Simulation summary

Q: What does DFT-PBE give for monoclinic ScB2N3 (No. 12)?
A: The cell volume V (Z = 4) is 219.1 Å³.

Task: estimate the DFT-PBE result for trigonal Nb2TiC3 (No. 164).
Answer: cell volume V (Z = 1) 65.37 Å³ and volume per atom 10.89 Å³